Compound	Space group	Method	Result
K₆ZnSe₄	P6₃mc	PET-OMat-S (machine-learned potential)	unit cell volume 734.4 Å³; number of atoms in the cell 22
Cd₂Si₂As₃P	C2	r2SCAN	conventional cell volume 371.5 Å³; number of formula units Z 2; volume per atom 23.22 Å³
NaHfS₂	R3̄m	r2SCAN	cell volume V (hexagonal axes) 232.3 Å³; number of atoms in the cell 12
TiIr₂	C2/m	r2SCAN	conventional cell volume (Z = 4) 174.4 Å³
rock-salt SnSe	Fm-3m	TPSS	unit cell volume (Z = 4) 219.8 Å³; volume per atom 27.48 Å³
B₂AsSb	P4̄m2	MS2	cell volume 62.92 Å³; number of formula units Z 1
RaCrF₆	C2/m	r2SCAN+U	unit cell volume (Z = 2) 235.5 Å³; volume per atom 14.72 Å³
SnHfTa₂S₈	P2/m	vdW-DF-C09	volume of the conventional unit cell 243.7 Å³; number of formula units Z 1
NbCo₃C₄	Pm3̄m	PET-OMat-S (machine-learned potential)	conventional cell volume 73.06 Å³; number of formula units Z 1; volume per atom 9.133 Å³
TiPtCoCu	P2₁/m	r2SCAN	conventional cell volume 104.0 Å³; number of formula units Z 2
Ca3Y2LuRh6	Cmmm	BEEF-vdW	cell volume (Z = 2) 488.7 Å³; volume per atom 20.36 Å³
TaCu	P4/nmm	LDA	volume of the unit cell 57.89 Å³; number of formula units Z 2